DFT results

## CaLa2InN (P4/mmm)
r²SCAN+rVV10 results
G-modulus: 46.3 GPa
Young modulus: 113 GPa
Poisson ratio: 0.22
theoretical density: 5.75 g/cc
bulk modulus B: 67.0 GPa
Ranganathan–Ostoja-Starzewski anisotropy index: 0.05

## Sr3FeN3 (Cmcm)
DFT (r2SCAN) results
G-modulus: 35.7 GPa
Young modulus: 92.7 GPa
Poisson ratio: 0.30
theoretical density: 4.76 g/cc
bulk modulus B: 76.3 GPa
Ranganathan–Ostoja-Starzewski anisotropy index: 0.70

## Sc2Co5SnB2 (P4/mbm)
DFT (r2SCAN) results
G-modulus: 108 GPa
Young modulus: 269 GPa
Poisson ratio: 0.25
theoretical density: 7.40 g/cc
bulk modulus B: 177 GPa
Ranganathan–Ostoja-Starzewski anisotropy index: 0.07

## MoPt6Au (P4/mmm)
DFT (r2SCAN) results
G-modulus: 77.8 GPa
Young modulus: 212 GPa
Poisson ratio: 0.36
theoretical density: 19.6 g/cc
bulk modulus B: 254 GPa
Ranganathan–Ostoja-Starzewski anisotropy index: 0.28

## Sr2CoUO6 (P2_1/c)
r²SCAN+U results
G-modulus: 50 GPa
Young modulus: 132 GPa

## LaHfTiIr2 (I-4m2)
DFT (r2SCAN) results
G-modulus: 29.7 GPa
Young modulus: 83.3 GPa
Poisson ratio: 0.40
theoretical density: 11.7 g/cc
bulk modulus B: 139 GPa
Ranganathan–Ostoja-Starzewski anisotropy index: 0.33

## Sc2Nb2InC3 (P6_3/mmc)
DFT (PBEsol) results
G-modulus: 101 GPa
Young modulus: 249 GPa

## Ca2Co12P7 (P-6)
DFT (r2SCAN) results
G-modulus: 110 GPa
Young modulus: 275 GPa
Poisson ratio: 0.25
theoretical density: 6.72 g/cc
bulk modulus B: 182 GPa
Ranganathan–Ostoja-Starzewski anisotropy index: 0.06

## Sc6Ni16Ga7 (Fm-3m)
DFT (r2SCAN) results
G-modulus: 67.2 GPa
Young modulus: 175 GPa
Poisson ratio: 0.30
theoretical density: 7.22 g/cc
bulk modulus B: 146 GPa
Ranganathan–Ostoja-Starzewski anisotropy index: 0.00

## DyAl3 (P63/mmc)
DFT (r2SCAN) results
G-modulus: 67 GPa
Young modulus: 157 GPa

## CaPdSn (Pnma)
DFT (r2SCAN) results
G-modulus: 26 GPa
Young modulus: 70.3 GPa

## TiNi6Pt4ZnAl8 (I4/mmm)
DFT (r2SCAN) results
G-modulus: 79 GPa
Young modulus: 208 GPa

## La6FeGe2S14 (P3)
DFT (r2SCAN) results
G-modulus: 26.5 GPa
Young modulus: 69.8 GPa
Poisson ratio: 0.32
theoretical density: 4.53 g/cc
bulk modulus B: 63.6 GPa
Ranganathan–Ostoja-Starzewski anisotropy index: 0.44
lab value: La6FeGe2S14 (hexagonal, P63): density = 4.59 g/cm³ (calculated from X-ray cell)

## Hf2Ni2AlSb (I-42d)
DFT (r2SCAN) results
G-modulus: 87.5 GPa
Young modulus: 217 GPa
Poisson ratio: 0.24
theoretical density: 9.66 g/cc
bulk modulus B: 139 GPa
Ranganathan–Ostoja-Starzewski anisotropy index: 0.02

## La2Pd3GaSi4 (P-4m2)
DFT (r2SCAN) results
G-modulus: 49.5 GPa
Young modulus: 130 GPa
Poisson ratio: 0.32
theoretical density: 7.01 g/cc
bulk modulus B: 120 GPa
Ranganathan–Ostoja-Starzewski anisotropy index: 0.21

## LuBi(BO3)2 (R-3)
DFT (r2SCAN) results
G-modulus: 57.7 GPa
Young modulus: 153 GPa
Poisson ratio: 0.32
theoretical density: 6.88 g/cc
bulk modulus B: 138 GPa
Ranganathan–Ostoja-Starzewski anisotropy index: 1.2

## Ca2MnPd3Sb4 (P-4m2)
DFT (r2SCAN) results
G-modulus: 16.7 GPa
Young modulus: 46.9 GPa
Poisson ratio: 0.40
theoretical density: 6.87 g/cc
bulk modulus B: 78.3 GPa
Ranganathan–Ostoja-Starzewski anisotropy index: 0.35

## Mo6Fe7 μ phase
DFT (r2SCAN) results
G-modulus: 91 GPa

## Ni6CuAl (P4/mmm)
DFT (r2SCAN) results
G-modulus: 89.2 GPa
Young modulus: 233 GPa
Poisson ratio: 0.31
theoretical density: 8.47 g/cc
bulk modulus B: 203 GPa
Ranganathan–Ostoja-Starzewski anisotropy index: 1.4

## Ti3AuO (Pm-3m)
DFT (r2SCAN) results
G-modulus: 83 GPa
Young modulus: 215 GPa

## La3Y2 (R-3m)
DFT (r2SCAN) results
G-modulus: 20.7 GPa
Young modulus: 49.8 GPa
Poisson ratio: 0.20
theoretical density: 5.44 g/cc
bulk modulus B: 28.0 GPa
Ranganathan–Ostoja-Starzewski anisotropy index: 1.3

## La3NiSn7 (Amm2)
DFT (r2SCAN) results
G-modulus: 35.2 GPa
Young modulus: 89.1 GPa
Poisson ratio: 0.27
theoretical density: 7.36 g/cc
bulk modulus B: 62.9 GPa
Ranganathan–Ostoja-Starzewski anisotropy index: 0.20

## Mg6PtGa2 (P-62m)
DFT (r2SCAN) results
G-modulus: 32.8 GPa
Young modulus: 82.4 GPa
Poisson ratio: 0.26
theoretical density: 4.65 g/cc
bulk modulus B: 54.7 GPa
Ranganathan–Ostoja-Starzewski anisotropy index: 0.59

## HfSnS2 (R-3m)
DFT (r2SCAN) results
G-modulus: 21.0 GPa
Young modulus: 55.9 GPa
Poisson ratio: 0.33
theoretical density: 6.32 g/cc
bulk modulus B: 54.9 GPa
Ranganathan–Ostoja-Starzewski anisotropy index: 6.6